DFT results

According to HSE06 + SOC, valence-band holes in anti-K2NiF4-type Ba4As2O has a Seebeck coefficient at 600 K (doping 1e+18 per cm³) of 523 μV/K, a Seebeck coefficient at 600 K (doping 1e+19 per cm³) of 329 μV/K, a Seebeck coefficient at 600 K (doping 1e+20 per cm³) of 171 μV/K and a Seebeck coefficient at 600 K (doping 1e+21 per cm³) of 101 μV/K.